Calculated properties

ScNiGa5 (P4/mmm)
functional: DFT (r2SCAN)
net moment: 0.00 μB/formula unit

CuEu2H6 (P-3m1, trigonal)
functional: hybrid DFT (HSE06)
remark: another spin order may be lower
net moment: 13.49 μB/formula unit

YAgO2 (P63/mmc)
functional: DFT (r2SCAN)
net moment: 0.00 μB/formula unit

Cd3Tl2PoTe3 (P-3m1, trigonal)
functional: r2SCAN+rVV10
net moment: 0.00 μB/formula unit

AlKCs2Sb2 (Ibam, orthorhombic)
functional: DFT (PBE)
net moment: 0.00 μB/formula unit

Ni5Fe3Ir6 (Amm2, orthorhombic)
functional: DFT (PBEsol)
remark: another spin order may be lower
net moment: 9.93 μB/formula unit

Ca8Ni15SiO24(O2)8 (Pm)
functional: r2SCAN+U
remark: the magnetic order is undecided
net moment: 0.00 μB/formula unit

SnNi4As3 (Cmcm, orthorhombic)
functional: DFT (r2SCAN)
net moment: 0.00 μB/formula unit

In2FeSiSe6 (C2, monoclinic)
functional: r2SCAN+rVV10
net moment: 0.00 μB/formula unit

VOF (P2_1/c, monoclinic)
functional: DFT (PBEsol)
net moment: 2.00 μB/formula unit

Ni8ScCa3 (R3m, rhombohedral)
functional: DFT (r2SCAN)
net moment: 1.31 μB/formula unit

Ti2Cu3 (Cmcm)
functional: DFT (r2SCAN)
remark: other calculations of this phase find no net moment
net moment: 1.47 μB/formula unit

rock-salt KCl (Fm-3m)
functional: DFT (PBE)
net moment: 0.00 μB/formula unit

FePbBr4 (C2/m, monoclinic)
functional: r2SCAN+U+rVV10
net moment: 0.00 μB/formula unit

Pt4Ce3 (R-3, rhombohedral)
functional: DFT (r2SCAN)
net moment: 2.89 μB/formula unit

CrCuO4 (P-1, triclinic)
functional: r2SCAN+U+rVV10
net moment: 0.00 μB/formula unit